Calculations on FeHf$_2$Ge (No. 11) with DFT-r2SCAN yield a principal EFG component V$_{zz}$ at the Fe site of 5.31 ×10²¹ V/m², an EFG asymmetry parameter η at the Fe site of 0.00, a principal EFG component V$_{zz}$ at the Ge site of 7.02 ×10²¹ V/m², an EFG asymmetry parameter η at the Ge site of 0.20, a magnitude of C$_Q$(Ge) of 33.3 MHz and a highest zero-field quadrupole resonance frequency of the Ge nuclei of 5.53 MHz. With r2SCAN+rVV10, we obtain for Ga$_2$InAgBr$_8$ (No. 147) a principal EFG component V$_{zz}$ at the Ga site of -0.43 ×10²¹ V/m², an EFG asymmetry parameter η at the Ga site of 0.00, a magnitude of C$_Q$(Ga) of 1.80 MHz and a highest zero-field quadrupole resonance frequency of the Ga nuclei of 0.899 MHz. With DFT-r2SCAN, we obtain for Al$_2$Ir$_2$Mn$_3$Ti (No. 115) a principal EFG component V$_{zz}$ at the Ti site of -0.56 ×10²¹ V/m², an EFG asymmetry parameter η at the Ti site of 0.00, a magnitude of C$_Q$(Ti) of 3.33 MHz and a highest zero-field quadrupole resonance frequency of the Ti nuclei of 0.713 MHz. Calculations on SrMn$_2$P$_2$O$_8$ (No. 148) with r2SCAN+U yield a principal EFG component V$_{zz}$ at the Sr site of 0.96 ×10²¹ V/m², an EFG asymmetry parameter η at the Sr site of 0.00, a magnitude of C$_Q$(Sr) of 7.09 MHz, a highest zero-field quadrupole resonance frequency of the Sr nuclei of 1.18 MHz, a principal EFG component V$_{zz}$ at the Mn site of -0.42 ×10²¹ V/m² and an EFG asymmetry parameter η at the Mn site of 0.00. Calculations on MnCoSeO$_6$ (No. 15) with r2SCAN+U yield a principal EFG component V$_{zz}$ at the Co site of -1.85 ×10²¹ V/m², an EFG asymmetry parameter η at the Co site of 0.41, a magnitude of C$_Q$(Co) of 18.7 MHz, a highest zero-field quadrupole resonance frequency of the Co nuclei of 3.95 MHz, a principal EFG component V$_{zz}$ at the Mn site of -4.56 ×10²¹ V/m² and an EFG asymmetry parameter η at the Mn site of 0.33. With r2SCAN+rVV10, we obtain for LiMgBrCl2 (P21/m) a principal EFG component V$_{zz}$ at the Li site of 0.03 ×10²¹ V/m², an EFG asymmetry parameter η at the Li site of 0.03, a magnitude of C$_Q$(Li) of 0.029 MHz, a highest zero-field quadrupole resonance frequency of the Li nuclei of 0.014 MHz, a principal EFG component V$_{zz}$ at the Mg site of -0.48 ×10²¹ V/m² and an EFG asymmetry parameter η at the Mg site of 0.66. Calculations on Hf2Fe2Al (Cmmm) with DFT-r2SCAN yield a principal EFG component V$_{zz}$ at the Al site of -2.53 ×10²¹ V/m², an EFG asymmetry parameter η at the Al site of 0.01, a magnitude of C$_Q$(Al) of 8.96 MHz and a highest zero-field quadrupole resonance frequency of the Al nuclei of 2.69 MHz. With DFT-r2SCAN, we obtain for CsCu5Se3 (Pmma) a principal EFG component V$_{zz}$ at the Cs site of 8.55 ×10²¹ V/m², an EFG asymmetry parameter η at the Cs site of 0.46, a magnitude of C$_Q$(Cs) of 0.709 MHz and a highest zero-field quadrupole resonance frequency of the Cs nuclei of 0.149 MHz.